Q: What does r2SCAN+U give for cobalt monoxide in C2/m, no. 12?
A: The saturation magnetic polarisation Js is 0.00 T and the energy by which FM order is favored over the best competing order is -57 meV per magnetic atom.